We ran r2SCAN and r2SCAN+rVV10 on Ba3Al3P5 (space group R-3c) and found that its optical dielectric constant is 7.29, its ionic dielectric constant ε_ion is 8.23, its index of refraction (n) is 2.70, its optical birefringence is 0.026, its below-bandgap Fresnel reflectance is 0.211 and its clamped-ion polarisability is 48.1 Å³ per formula unit.

We ran hybrid DFT (HSE06) on Cu3NbTe3S (space group R3m) and found that its optical dielectric constant is 7.79, its index of refraction (n) is 2.79, its optical birefringence is 0.175, its below-bandgap Fresnel reflectance is 0.223 and its clamped-ion polarisability is 32.3 Å³ per formula unit.

We ran hybrid DFT (HSE06) on MnPd2O6 (space group P-31m) and found that its optical dielectric constant is 7.83, its index of refraction (n) is 2.80, its optical birefringence is 1.329, its below-bandgap Fresnel reflectance is 0.224 and its clamped-ion polarisability is 16.3 Å³ per formula unit.

When LiLa2MoO6 (space group P21/c) is calculated with r2SCAN+U and HSE06, the optical dielectric constant is 4.67, the ionic dielectric constant ε_ion is 23.7, the index of refraction (n) is 2.16, the optical birefringence is 0.068, the below-bandgap Fresnel reflectance is 0.135 and the clamped-ion polarisability is 16.6 Å³ per formula unit.

We ran r2SCAN and HSE06 on MgGeIrO6 (space group P-31c) and found that its optical dielectric constant is 7.06, its ionic dielectric constant ε_ion is 11.2, its index of refraction (n) is 2.66, its optical birefringence is 0.626, its below-bandgap Fresnel reflectance is 0.205 and its clamped-ion polarisability is 15.3 Å³ per formula unit.

We ran DFT (r2SCAN) on Sr5Al2F16 (space group Ccce) (remark: has imaginary modes) and found that its optical dielectric constant is 2.09, its ionic dielectric constant ε_ion is 5.71, its index of refraction (n) is 1.45, its optical birefringence is 0.010, its below-bandgap Fresnel reflectance is 0.033 and its clamped-ion polarisability is 20.9 Å³ per formula unit.

We ran DFT (r2SCAN) on CaScO(BO3) (space group Pnma) and found that its optical dielectric constant is 3.35, its ionic dielectric constant ε_ion is 9.77, its index of refraction (n) is 1.83, its optical birefringence is 0.020, its below-bandgap Fresnel reflectance is 0.086 and its clamped-ion polarisability is 8.47 Å³ per formula unit.

When PtSnF6 (space group C2/m) is calculated with hybrid DFT (HSE06), the optical dielectric constant is 2.50, the index of refraction (n) is 1.58, the optical birefringence is 0.099, the below-bandgap Fresnel reflectance is 0.051 and the clamped-ion polarisability is 9.00 Å³ per formula unit.